Task: estimate the r²SCAN result for amorphous Ni<sub>68</sub>Si<sub>27</sub>Ta<sub>5</sub> (remark: a learned potential made the glass).
Answer: lattice vibrational entropy at 300 K 3.36 k_B per atom and zero-point energy (ZPE) 41.9 meV atom⁻¹

Q: What does r²SCAN give for La<sub>2</sub>ScRh<sub>4</sub>P<sub>3</sub> (space group P-4m2)?
A: The energy above hull (E<sub>hull</sub>) is 88 meV atom⁻¹, the cohesion energy is 5.59 eV per atom, the Fermi-level density of states is 0.60 per eV per atom, the bare linear specific-heat coefficient γ<sub>b</sub> is 14.2 mJ/(mol K²) and the mass density is 7.77 g/cm³.

Task: estimate the PBEsol+DMFT result for Ni<sub>9</sub>BiSb<sub>2</sub>O<sub>3</sub> (space group P-3m1) (+3.6% shear strain between [0001] and [1-100]).
Answer: linear specific heat coefficient γ 61.29 mJ/(mol K²)

Q: What does r²SCAN give for Mn3Al10 (space group P63/mmc)?
A: The energy above hull (E<sub>hull</sub>) is 0.0 meV atom⁻¹, the cohesion energy is 3.72 eV per atom, the Fermi-level density of states is 0.33 per eV per atom, the bare linear specific-heat coefficient γ<sub>b</sub> is 10.1 mJ/(mol K²) and the mass density is 3.75 g/cm³.
Experiment gives it a density of 3.708 g/cm³ (X-ray).